DFT results

Formula & Symmetry & Functional & Cell volume [Å³] & Number of formula units Z & Volume per atom [Å³] \\
\hline
CsBa3 & Fm-3m & r²SCAN & 1182 & 4 & 73.85 \\